| Compound | Space group | Functional | Remark | Result |
|---|---|---|---|---|
| orthorhombic Mg₂SeS | Pmma, No. 51 | r2SCAN meta-GGA | - | volume of the unit cell 181.8 Å³; number of atoms in the cell 8 |
| tetragonal FePdPt₂ | P4/mmm, No. 123 | EAM (force field) | not the ground state | volume of the conventional unit cell (4 atoms) 55.45 Å³ |
| tetragonal Mn₂AlIn | P4/mmm, No. 123 | PET-OMat-S (machine-learned potential) | - | unit cell volume 61.47 Å³; number of formula units Z 1; volume per atom 15.37 Å³ |
| SrPdTeO6 | P312 | r2SCAN meta-GGA | - | cell volume (9 atoms) 126.7 Å³; volume per atom 14.08 Å³ |
| tetragonal Ni₃CdZn₂ | P4/mmm, No. 123 | r2SCAN meta-GGA | - | unit cell volume 75.48 Å³; number of atoms in the cell 6 |
| Y3LuO6 | R3 | DFT (PBEsol) | - | volume of the unit cell (hexagonal axes) 421.7 Å³; number of atoms in the cell 30 |
| tetragonal Mg₂Ir₂Al | I4/mmm, No. 139 | r2SCAN meta-GGA | - | conventional cell volume (10 atoms) 153.1 Å³ |
| perovskite CaRuO₃ | - | DFT (PBEsol) | - | volume of the conventional unit cell 221.7 Å³; number of atoms in the cell 20 |
| tetragonal PbSnHf₂O₆ | P4/mmm, No. 123 | DFT (PBE) | - | unit cell volume (Z = 1) 143.5 Å³ |
| A15 Zr₃Hg | - | DFT (PBE) | - | unit cell volume (Z = 2) 175.3 Å³; volume per atom 21.91 Å³ |
| hexagonal LiGdCl₂ | P6₃/mmc, No. 194 | r2SCAN meta-GGA | - | unit cell volume 161.0 Å³; number of formula units Z 2 |
| hexagonal LuNiSn | P6̄2m, No. 189 | DFT (PBE) | - | volume of the unit cell (9 atoms) 174.0 Å³ |